{"compound": "Zr4NiPdGe2Si2", "space_group": "Cm, No. 8", "method": "PET-OMat-S (machine-learned potential)", "conventional cell volume (Z = 2) [Å³]": 342.2}
{"compound": "Rb2HgF5", "space_group": "P4/mmm, No. 123", "method": "hybrid DFT (HSE06)", "cell volume V (8 atoms) [Å³]": 174.1}
{"compound": "InAl3BP5", "space_group": "R3m, No. 160", "method": "PET-OMat-S (machine-learned potential)", "cell volume (hexagonal axes) [Å³]": 601.9, "number of atoms in the cell": 30, "volume per atom [Å³]": 20.06}
{"compound": "ordered Ga0.5Al0.5As", "space_group": "P3m1, No. 156", "method": "GFN1-xTB (tight binding)", "conventional cell volume (4 atoms) [Å³]": 91.22}
{"compound": "Ba2NiO3F", "space_group": "P4/nmm, No. 129", "method": "r²SCAN+rVV10", "conventional cell volume (Z = 2) [Å³]": 210.7, "volume per atom [Å³]": 15.05}
{"compound": "γ-phosphorus(V) nitride", "method": "DFT-PBE", "volume of the unit cell [Å³]": 155.2, "number of atoms in the cell": 16, "volume per atom [Å³]": 9.702}
{"compound": "Pb3GeSi14C2", "space_group": "Pm", "method": "DFT (r2SCAN)", "unit-cell volume (20 atoms) [Å³]": 414.3}
{"compound": "Mg3ZnS4", "space_group": "P4/mmm", "method": "PBE+D3", "unit cell volume [Å³]": 137.6, "number of atoms in the cell": 8}
{"compound": "Bi11Sc12NbO48", "space_group": "C2, No. 5", "method": "r²SCANh", "volume of the conventional unit cell (144 atoms) [Å³]": 1786}
{"compound": "Mg4IrAuIn2", "space_group": "P-6m2, No. 187", "method": "MACE-MPA-0 (machine-learned potential)", "cell volume (8 atoms) [Å³]": 163.9, "volume per atom [Å³]": 20.48}
{"compound": "PtNiGe2", "space_group": "Pmc21", "method": "optB88-vdW", "cell volume [Å³]": 123.1, "number of formula units Z": 2, "volume per atom [Å³]": 15.39}
{"compound": "wurtzite InN", "space_group": "P63mc", "method": "DFT-PBEsol", "volume of the conventional unit cell (Z = 2) [Å³]": 61.58}
{"compound": "Zr2Pt2SnSi", "space_group": "R3m, No. 160", "method": "DFT (r2SCAN)", "cell volume (hexagonal axes, 18 atoms) [Å³]": 366.0}
{"compound": "Sc4InGaN6", "space_group": "Cm", "method": "PET-OMAD-S (machine-learned potential)", "volume of the conventional unit cell (Z = 2) [Å³]": 266.6, "volume per atom [Å³]": 11.11}
{"compound": "ordered InAs0.5Sb0.5", "space_group": "C2/m, No. 12", "method": "PET-MAD-S 1.6 (machine-learned potential)", "unit cell volume (8 atoms) [Å³]": 204.2, "volume per atom [Å³]": 25.52}
{"compound": "lunar caustic", "space_group": "R3c, No. 161", "method": "HSE06+D3", "volume of the conventional unit cell (hexagonal axes, 30 atoms) [Å³]": 389.7, "volume per atom [Å³]": 12.99}
{"compound": "MgCdSe2", "space_group": "I-42d", "method": "MACE-MPA-0 (machine-learned potential)", "cell volume [Å³]": 457.3, "number of formula units Z": 4}
{"compound": "Sr2AlO3H", "space_group": "I4mm, No. 107", "method": "DFT (r2SCAN)", "volume of the unit cell (14 atoms) [Å³]": 181.0, "volume per atom [Å³]": 12.93}
{"compound": "rutile niobium(IV) oxide", "method": "DFT (r2SCAN)", "volume of the conventional unit cell [Å³]": 70.68, "number of formula units Z": 2}
{"compound": "IrPt3", "space_group": "P4/mmm, No. 123", "method": "PET-OMat-S (machine-learned potential)", "unit cell volume (4 atoms) [Å³]": 61.33, "volume per atom [Å³]": 15.33}
{"compound": "CsCl-type cobalt monoaluminide", "method": "rSCAN", "unit cell volume (2 atoms) [Å³]": 22.43}
{"compound": "TlGaUCl6", "space_group": "P-31c, No. 163", "method": "r²SCAN+U", "cell volume [Å³]": 618.7, "number of formula units Z": 2, "volume per atom [Å³]": 34.37}
{"compound": "Ti4Ru5Ni", "space_group": "P4/mmm, No. 123", "method": "MACE-MPA-0 (machine-learned potential)", "unit-cell volume (10 atoms) [Å³]": 142.0, "volume per atom [Å³]": 14.20}
{"compound": "CdHg2Zn2S5", "space_group": "R3m, No. 160", "method": "hybrid DFT (HSE06)", "volume of the unit cell (hexagonal axes) [Å³]": 701.2, "number of atoms in the cell": 30, "volume per atom [Å³]": 23.37}